DFT results

HfFeSi2 (Pnma) / r2SCAN / DOS at E_F: 0.19 per eV per atom
Mg6PtGa (I4/mmm) / r2SCAN / DOS at E_F: 0.30 per eV per atom